Computed values

At the r2SCAN+rVV10 level, FeZnBi2Te5 (P-1, triclinic) shows a largest atom-resolved magnetic moment of 3.26 Bohr magnetons, a magnetization of 0.00 T and an energy of the lowest non-ferromagnetic order relative to the ferromagnetic state of -38 meV per magnetic atom. According to r2SCAN meta-GGA, SnHf2B (P6_3/mmc, hexagonal) has a number of electrons in occupied 5d states per Hf atom of 2.9, an occupied Hf 5d band centre relative to E_F of -2.21 eV, a number of electrons in occupied 5s states per Sn atom of 1.4, an occupied Sn 5s band centre relative to E_F of -7.29 eV, a number of electrons in occupied 5p states per Sn atom of 2.8 and an occupied Sn 5p band centre relative to E_F of -2.61 eV. According to r2SCAN meta-GGA, GaCuCa2 (P2_1/m, monoclinic) has a ratio of absorption cross-section to particle volume for a small sphere suspended in water at wavelengths of 400 to 700 nm of 39 μm²/μm³ and a ratio of absorption cross-section to particle volume for a small sphere suspended in water at wavelengths of 700 to 1350 nm of 4.8 μm²/μm³. At the r2SCAN meta-GGA level, HgAg2SiSe3Te (Cm, monoclinic) (+1.5% biaxial strain in the (001) plane) shows a softest optical mode frequency at q = 0 (negative if unstable) of 10.36 cm⁻¹. At the r2SCAN meta-GGA level, CaAsP (C2, monoclinic) (at 300 K) shows a lattice thermal conductivity (κ_l) along [100] of 4.6 W/(m·K), a κ_L,b of 2.9 W/(m·K) and a κ_lat (c axis) of 4.1 W/(m·K). At the r2SCAN meta-GGA level, Ti2PbCaO6 (P4mm, tetragonal) shows an average volume per atom of 12.3 Å³/atom. At the r2SCAN meta-GGA level, CuCrTa2 (Fm-3m, cubic) shows a softest optical mode frequency at q = 0 (negative if unstable) of 148.2 cm⁻¹. At the r2SCAN+rVV10 level, LaCaN (P3m1, trigonal) shows an electric field gradient asymmetry η at the calcium nucleus of 0.00 and an electric field gradient asymmetry η at the lanthanum nucleus of 0.00.